{"compound": "C6H6CdN4", "space_group": "P-1", "method": "r2SCAN+rVV10", "stiffness matrix element C45 [GPa]": 0.5, "stiffness matrix element C46 [GPa]": -2.0, "stiffness matrix element C56 [GPa]": 2.9}
{"compound": "MoRh5", "space_group": "Cmmm", "method": "DFT-r2SCAN", "stiffness matrix element C44 [GPa]": 189, "stiffness matrix element C55 [GPa]": 207, "stiffness matrix element C66 [GPa]": 185}
{"compound": "orthorhombic Ba6PdAg5", "space_group": "Cmmm", "method": "DFT-r2SCAN", "stiffness matrix element C44 [GPa]": 11.2, "stiffness matrix element C55 [GPa]": 10.9, "stiffness matrix element C66 [GPa]": 12.3}
{"compound": "LaAuSnS", "space_group": "R-3m", "method": "r2SCAN+rVV10", "stiffness matrix element C11 [GPa]": 101, "stiffness matrix element C12 [GPa]": 82.2, "stiffness matrix element C13 [GPa]": 37.3, "stiffness matrix element C33 [GPa]": 104, "stiffness matrix element C14 [GPa]": -0.1}
{"compound": "orthorhombic HfTa2Si", "space_group": "Cmcm", "method": "DFT-r2SCAN", "stiffness matrix element C11 [GPa]": 263, "stiffness matrix element C12 [GPa]": 106, "stiffness matrix element C13 [GPa]": 148, "stiffness matrix element C22 [GPa]": 349, "stiffness matrix element C23 [GPa]": 121, "stiffness matrix element C33 [GPa]": 302}
{"compound": "Zr2PtZn16", "space_group": "R3m", "method": "DFT-r2SCAN", "stiffness matrix element C11 [GPa]": 209, "stiffness matrix element C12 [GPa]": 79.9, "stiffness matrix element C13 [GPa]": 68.5, "stiffness matrix element C33 [GPa]": 210, "stiffness matrix element C44 [GPa]": 61.2, "stiffness matrix element C14 [GPa]": -1.9}
{"compound": "triclinic CrTi2O5", "space_group": "P-1", "method": "r2SCAN+U", "stiffness matrix element C24 [GPa]": -34.8, "stiffness matrix element C25 [GPa]": -6.1, "stiffness matrix element C26 [GPa]": 1.5, "stiffness matrix element C34 [GPa]": 13.0, "stiffness matrix element C35 [GPa]": 2.9, "stiffness matrix element C36 [GPa]": 8.5}
{"compound": "Ba2FeMoO6", "space_group": "Immm", "method": "r2SCAN+U", "remark": "elastically unstable", "stiffness matrix element C44 [GPa]": 83.4, "stiffness matrix element C55 [GPa]": 64.1, "stiffness matrix element C66 [GPa]": -24.1}